1. Sr2Au4GaSi3 (P-4m2): r2SCAN volume-specific absorption cross-section σ_abs/V of a small sphere in H₂O (400–700 nm) 23 μm²/μm³, volume-specific absorption cross-section σ_abs/V of a small sphere in H₂O (700–1350 nm) 6.7 μm²/μm³
2. Mg3Hf2TaN6 (C2/m): r2SCAN volume-specific absorption cross-section σ_abs/V of a small sphere in H₂O (400–700 nm) 1.1 μm²/μm³, volume-specific absorption cross-section σ_abs/V of a small sphere in H₂O (700–1350 nm) 18 μm²/μm³
3. Nb2MoPd (P4/mmm): r2SCAN volume-specific absorption cross-section σ_abs/V of a small sphere in H₂O (400–700 nm) 9.0 μm²/μm³, volume-specific absorption cross-section σ_abs/V of a small sphere in H₂O (700–1350 nm) 4.4 μm²/μm³
4. RhPt7B3 (Cm): r2SCAN volume-specific absorption cross-section σ_abs/V of a small sphere in H₂O (400–700 nm) 17 μm²/μm³, volume-specific absorption cross-section σ_abs/V of a small sphere in H₂O (700–1350 nm) 4.4 μm²/μm³
5. CaAu4ZnAl2 (R-3m): r2SCAN volume-specific absorption cross-section σ_abs/V of a small sphere in H₂O (400–700 nm) 18 μm²/μm³, volume-specific absorption cross-section σ_abs/V of a small sphere in H₂O (700–1350 nm) 2.6 μm²/μm³
6. Y3AsS2 (Immm): r2SCAN volume-specific absorption cross-section σ_abs/V of a small sphere in H₂O (400–700 nm) 26 μm²/μm³, volume-specific absorption cross-section σ_abs/V of a small sphere in H₂O (700–1350 nm) 19 μm²/μm³
7. FeCoP (P-62m): r2SCAN volume-specific absorption cross-section σ_abs/V of a small sphere in H₂O (400–700 nm) 12 μm²/μm³, volume-specific absorption cross-section σ_abs/V of a small sphere in H₂O (700–1350 nm) 3.0 μm²/μm³
8. Cu5S4 (I-42m): r2SCAN volume-specific absorption cross-section σ_abs/V of a small sphere in H₂O (400–700 nm) 31 μm²/μm³, volume-specific absorption cross-section σ_abs/V of a small sphere in H₂O (700–1350 nm) 22 μm²/μm³
9. Ti4IrIn (C2/m): r2SCAN volume-specific absorption cross-section σ_abs/V of a small sphere in H₂O (400–700 nm) 13 μm²/μm³, volume-specific absorption cross-section σ_abs/V of a small sphere in H₂O (700–1350 nm) 3.7 μm²/μm³
10. SrMg2Rh2B (P4/mmm): r2SCAN volume-specific absorption cross-section σ_abs/V of a small sphere in H₂O (400–700 nm) 18 μm²/μm³, volume-specific absorption cross-section σ_abs/V of a small sphere in H₂O (700–1350 nm) 10 μm²/μm³
11. CaYPdAg (F-43m): r2SCAN volume-specific absorption cross-section σ_abs/V of a small sphere in H₂O (400–700 nm) 36 μm²/μm³, volume-specific absorption cross-section σ_abs/V of a small sphere in H₂O (700–1350 nm) 8.4 μm²/μm³
12. CrRh3S4 (P-43m): r2SCAN volume-specific absorption cross-section σ_abs/V of a small sphere in H₂O (400–700 nm) 17 μm²/μm³, volume-specific absorption cross-section σ_abs/V of a small sphere in H₂O (700–1350 nm) 5.7 μm²/μm³
13. SnTe5 (P2/m): r²SCAN+rVV10 volume-specific absorption cross-section σ_abs/V of a small sphere in H₂O (400–700 nm) 11 μm²/μm³, volume-specific absorption cross-section σ_abs/V of a small sphere in H₂O (700–1350 nm) 3.5 μm²/μm³
14. Zr3AuO (Cmcm): r2SCAN volume-specific absorption cross-section σ_abs/V of a small sphere in H₂O (400–700 nm) 16 μm²/μm³, volume-specific absorption cross-section σ_abs/V of a small sphere in H₂O (700–1350 nm) 4.2 μm²/μm³
15. VFeIrPt (Pmmm): r2SCAN volume-specific absorption cross-section σ_abs/V of a small sphere in H₂O (400–700 nm) 7.3 μm²/μm³, volume-specific absorption cross-section σ_abs/V of a small sphere in H₂O (700–1350 nm) 2.8 μm²/μm³
16. TaVMn2Ir2Al2 (P-4m2): r2SCAN volume-specific absorption cross-section σ_abs/V of a small sphere in H₂O (400–700 nm) 5.7 μm²/μm³, volume-specific absorption cross-section σ_abs/V of a small sphere in H₂O (700–1350 nm) 0.89 μm²/μm³
17. La4BiPSe2 (P2/m): r²SCAN+rVV10 volume-specific absorption cross-section σ_abs/V of a small sphere in H₂O (400–700 nm) 10 μm²/μm³, volume-specific absorption cross-section σ_abs/V of a small sphere in H₂O (700–1350 nm) 16 μm²/μm³
18. HfPtAl (P-62m): r2SCAN volume-specific absorption cross-section σ_abs/V of a small sphere in H₂O (400–700 nm) 14 μm²/μm³, volume-specific absorption cross-section σ_abs/V of a small sphere in H₂O (700–1350 nm) 5.2 μm²/μm³
19. ScCuAg (P4/mmm): r2SCAN volume-specific absorption cross-section σ_abs/V of a small sphere in H₂O (400–700 nm) 18 μm²/μm³, volume-specific absorption cross-section σ_abs/V of a small sphere in H₂O (700–1350 nm) 7.4 μm²/μm³
20. La3Y3ScSe8 (R-3m): r²SCAN+rVV10 volume-specific absorption cross-section σ_abs/V of a small sphere in H₂O (400–700 nm) 14 μm²/μm³, volume-specific absorption cross-section σ_abs/V of a small sphere in H₂O (700–1350 nm) 29 μm²/μm³
21. Sc3Se4 (Cmmm): r2SCAN volume-specific absorption cross-section σ_abs/V of a small sphere in H₂O (400–700 nm) 6.4 μm²/μm³, volume-specific absorption cross-section σ_abs/V of a small sphere in H₂O (700–1350 nm) 13 μm²/μm³
22. ScCu6Si2 (P4/mmm): r2SCAN volume-specific absorption cross-section σ_abs/V of a small sphere in H₂O (400–700 nm) 19 μm²/μm³, volume-specific absorption cross-section σ_abs/V of a small sphere in H₂O (700–1350 nm) 4.6 μm²/μm³
23. Cu4ScS4 (I-42m): r2SCAN volume-specific absorption cross-section σ_abs/V of a small sphere in H₂O (400–700 nm) 2.4 μm²/μm³, volume-specific absorption cross-section σ_abs/V of a small sphere in H₂O (700–1350 nm) 6.5 μm²/μm³
24. BaLa2MgRu (P4/mmm): r2SCAN volume-specific absorption cross-section σ_abs/V of a small sphere in H₂O (400–700 nm) 24 μm²/μm³, volume-specific absorption cross-section σ_abs/V of a small sphere in H₂O (700–1350 nm) 5.8 μm²/μm³